DFT results

G0W0+BSE gives RbC2N2Br (C2/m, No. 12) (-0.75% biaxial strain parallel to (001)) a ground-state direct-exciton binding energy of 3.086 eV, an energy of the first bright exciton of 6.210 eV and a real part of the complex refractive index at 589 nm with excitonic effects of 1.563.

HSE06+BSE gives WLiKO4 (I-4, No. 82) a ground-state direct-exciton binding energy of 3.031 eV, an energy of the first bright exciton of 3.750 eV and a real part of the complex refractive index at 589 nm with excitonic effects of 1.657.

G0W0+BSE predicts that Ag2SnCdCl6 (R3) has a ground-state direct-exciton binding energy of 0.656 eV, an energy of the first bright exciton of 3.840 eV and a real part of the complex refractive index at 589 nm with excitonic effects of 2.097.

HSE06+BSE predicts that AlB2N3 (Cmc2_1, No. 36) (+2% biaxial strain parallel to (001)) has a ground-state direct-exciton binding energy of 0.402 eV and a real part of the complex refractive index at 589 nm with excitonic effects of 2.179.

HSE06+BSE predicts that TiCa2GeO6 (Fm-3m, No. 225) has a ground-state direct-exciton binding energy of 0.650 eV and a real part of the complex refractive index at 589 nm with excitonic effects of 2.255.

HSE06+BSE gives Tl2SeCl4Br2 (I4/mmm) (+3% biaxial strain in the (001) plane) a ground-state direct-exciton binding energy of 0.898 eV.

HSE06+BSE predicts that Ta2O5 (Pmmn, No. 59) (-3% biaxial (001) strain at constant perpendicular cell length) has a ground-state direct-exciton binding energy of 0.582 eV and a real part of the complex refractive index at 589 nm with excitonic effects of 2.184. When unstrained Ta2O5 (phase not stated) is measured, the refractive index is 2.27 (at 488 nm).

G0W0+BSE predicts that SrTiO3 (Imma) has a ground-state direct-exciton binding energy of 0.421 eV, a R at 589 nm of 17.41 % and an optical constant n at 589 nm of 2.432. As measured, SrTiO3 (cubic, Pm-3m) has a refractive index of 2.41 (mean index).

HSE06+BSE gives CSe2 (Cmce, No. 64) a ground-state direct-exciton binding energy of 2.093 eV.

HSE06+BSE gives LaBr3 (P6_3/mmc, No. 194) (remark: doubtful) a ground-state direct-exciton binding energy of 0.471 eV and a real part of the complex refractive index at 589 nm with excitonic effects of 2.332. In experiments on LaBr3 (P63/m), the refractive index is 2.05 (Ce-doped).

HSE06+BSE gives α-CF4 (at 8 gigapascals) a ground-state direct-exciton binding energy of 3.410 eV, an energy of the first bright exciton of 10.43 eV and a real part of the complex refractive index at 589 nm with excitonic effects of 1.429.

HSE06+BSE predicts that AlBN2 (Pmn2_1, No. 31) (-1% biaxial strain parallel to (001)) has a ground-state direct-exciton binding energy of 0.372 eV and a real part of the complex refractive index at 589 nm with excitonic effects of 2.190.

HSE06+BSE gives HfZrN2O (I4mm) (at 6 GPa) a ground-state direct-exciton binding energy of 0.335 eV, an energy of the first bright exciton of 2.912 eV and a real part of the complex refractive index at 589 nm with excitonic effects of 2.497.